compound  symmetry  method  result
Li6Co2OF11  P1  r2SCAN+U  effective density of valence states at 300 K 1.1e+21 per cm³; distance to the next valence band of its spin 0.16 eV; distance to the valence top of the other spin 0.12 eV
CsAg2CeBr6  R3  r2SCAN+U  effective density of valence states at 300 K 3.2e+20 per cm³; distance to the next valence band of its spin 0.00 eV; distance to the valence top of the other spin 0.00 eV
CuMg₃₀NiO₃₂  P4/mmm, #123  r2SCAN+U  effective density of valence states at 300 K 6e+20 per cm³; distance to the next valence band of its spin 1.09 eV; distance to the valence top of the other spin 0.52 eV
rutile O₂V  P4₂/mnm, #136  r2SCAN+U  effective density of valence states at 300 K 3.8e+20 per cm³; distance to the next valence band of its spin 0.00 eV; distance to the valence top of the other spin 0.72 eV
HMn₂O₅V  Pnma, #62  r2SCAN+U  effective density of valence states at 300 K 5.7e+20 per cm³; distance to the next valence band of its spin 0.00 eV; distance to the valence top of the other spin 0.03 eV
(NH4)2CuCl4·2H2O  P42/mnm  r2SCAN+rVV10  effective density of valence states at 300 K 2.8e+20 per cm³; distance to the next valence band of its spin 0.00 eV; distance to the valence top of the other spin 0.06 eV
Ag2MnPdCl6  R3  r2SCAN+U  effective density of valence states at 300 K 2.1e+20 per cm³; distance to the next valence band of its spin 0.00 eV; distance to the valence top of the other spin 0.12 eV
Br₈H₂MoTl  P1̄, #2  r2SCAN+U+rVV10  effective density of valence states at 300 K 6.5e+19 per cm³; distance to the next valence band of its spin 0.85 eV; distance to the valence top of the other spin 0.48 eV
C₃Cr₂N₆  R3̄c, #167  DFT-r2SCAN  effective density of valence states at 300 K 1.6e+20 per cm³; distance to the next valence band of its spin 0.00 eV; distance to the valence top of the other spin 0.94 eV
CrO₈P₂Pa  C2/m, #12  r2SCAN+U  effective density of valence states at 300 K 1.7e+21 per cm³; distance to the next valence band of its spin 0.68 eV
B₄O₁₂Sc₃Yb  P1̄, #2  DFT-r2SCAN  effective density of valence states at 300 K 7.6e+19 per cm³; distance to the next valence band of its spin 0.12 eV; distance to the valence top of the other spin 0.30 eV
Cl₅NaNpTl  C2/c, #15  r2SCAN+rVV10  effective density of valence states at 300 K 4.3e+20 per cm³; distance to the next valence band of its spin 0.00 eV; distance to the valence top of the other spin 2.33 eV
BaCoO₅Yb₂  Pnma, #62  r2SCAN+U  effective density of valence states at 300 K 1.6e+20 per cm³; distance to the next valence band of its spin 0.00 eV; distance to the valence top of the other spin 0.25 eV
NiSe₃SrU  Cmcm, #63  DFT-r2SCAN  effective density of valence states at 300 K 8.1e+19 per cm³; distance to the next valence band of its spin 0.03 eV; distance to the valence top of the other spin 0.31 eV